Calculated properties

Compound, Space group, System, Theory, Remark, Result
β-trisilicon tetranitride, -, P at the Si position complexed with the H interstitial (P_Si–H_i), hybrid DFT (HSE06), shallow levels aren't counted, highest charge state in which the defect is stable 2 e
KLiTlSb, R3m, -, DFT-PBEsol, -, lowest zone-centre optic mode frequency (negative when imaginary) 75.42 1/cm
monoclinic SrY2F8, C2/m, -, DFT (r2SCAN), -, C11 193 GPa; C12 46.2 GPa; C13 42.7 GPa; C22 191 GPa; C23 55.4 GPa; C33 153 GPa
trigonal AgLaPt2Al2, P-3m1, -, AM05, -, electronic density of states near the Fermi level (within about 0.2 eV) 0.528 states/eV per atom
tetragonal LaPdIn5, P4/mmm, "(001) surface, a half layer of Pd termination above 2 In", DFT (r2SCAN), -, direction-averaged surface stress (tensile positive) 0.2 N/m
monoclinic barium bismuth oxide, C2/m, "(111) surface, O termination above O and O, from the bulk band edges", hybrid DFT (HSE06), -, surface ionization potential 5.01 eV
RhPO4, Imma, -, DFT (r2SCAN), -, bulk elastic modulus 125 GPa
monoclinic Ca2Mn2C2N, C2/m, -, r2SCAN with spin–orbit coupling, -, magneto-crystalline anisotropy energy density K_MCA 0.82 MJ/m³; MCA energy 0.24 meV per magnetic atom
monoclinic Rb6OI2Cl2, C2/m, -, r2SCAN+rVV10, -, calculated lowest direct bandgap including spin-orbit interaction 1.74 eV
monoclinic IrBi2, P21/c, -, r2SCAN+rVV10, -, Im ε_inter at ħω = 0.5 eV 14; Im ε_inter at ħω = 0.75 eV 29; Im ε_inter at ħω = 1 eV 33; Im ε_inter at ħω = 1.25 eV 30; Im ε_inter at ħω = 1.5 eV 26; Im ε_inter at ħω = 2 eV 24
monoclinic C4H7N3O2S, P2/c, -, hybrid DFT (HSE06), -, calculated minimum direct energy gap 4.19 eV; calculated electronic band gap E_g with SOC included 4.19 eV
trigonal RbCaSbI6, P312, -, HISS+SOC, -, lowest zone-centre optic mode frequency (negative when imaginary) 17.37 1/cm